{"formula": "CI12Zr6", "sg": "R-3", "case": "Cl substitutional on I (3-fold site), 1 in every 24 substituted", "xc": "HSE06", "remark": "doubtful: it includes the strain energy of another functional's geometry", "ΔE_sub [eV]": -0.9}
{"formula": "AsAuLa", "sg": "P63/mmc", "case": "Si substitutional on As, 1 in every 8 substituted", "xc": "HSE06", "ΔE_sub [eV]": 0.2}
{"formula": "Al9NbTaW", "sg": "Fmm2", "case": "Cd substitutional on Al (next to 8 Al, 2 Nb, 1 Ta and 1 W), 1 in every 27 substituted", "xc": "PET-OMAD-S (machine-learned potential)", "ΔE_sub [eV]": 1.0}
{"formula": "SnSi7", "sg": "Pmm2", "case": "Al substituting for Si (site 4 of 7), 1 in 28", "xc": "r²SCAN", "ΔE_sub [eV]": 0.3}
{"formula": "Au5BiCu", "sg": "P4/mmm", "case": "Ag substitutional on Cu, 1 in every 4 substituted", "xc": "PBEsol", "ΔE_sub [eV]": 0.0}
{"formula": "S4Se3Zn7", "sg": "Cm", "case": "Cd substitutional on Zn (site 4 of 7), 1 in every 14 substituted", "xc": "OFR2", "remark": "doubtful: it includes the strain energy of another functional's geometry", "ΔE_sub [eV]": 0.5}
{"formula": "Ca3Hf4O12Sr", "sg": "Pm", "case": "In substitutional on Ca (site 2 of 3), 1 in every 6 substituted", "xc": "PBEsol", "ΔE_sub [eV]": 5.2}
{"formula": "Na3TeH", "sg": "P63/mmc", "case": "As substituting for Te, 1 in 6", "xc": "PBEsol+D3(BJ)", "remark": "doubtful: it includes the strain energy of another functional's geometry", "ΔE_sub [eV]": 2.6}
{"formula": "Bi2Te3-type indium(III) telluride", "sg": "R-3m", "case": "Ti substitutional on In, 1 in every 14 substituted", "xc": "rVV10", "ΔE_sub [eV]": -0.9}
{"formula": "GaRuV", "sg": "I4mm", "case": "W substitutional on vanadium, 1 in every 9 substituted", "xc": "r²SCAN", "ΔE_sub [eV]": 1.0}
{"formula": "Cr3C2", "sg": "Cmcm", "case": "Cu substituting for Cr (site 1 of 2), 1 in 18", "xc": "PET-OMat-S (machine-learned potential)", "ΔE_sub [eV]": 2.2}
{"formula": "thorium(IV) phosphide (Th3P4)", "sg": "I-43d", "case": "Se substitutional on P, 1 in every 16 substituted", "xc": "PBEsol", "ΔE_sub [eV]": -0.6}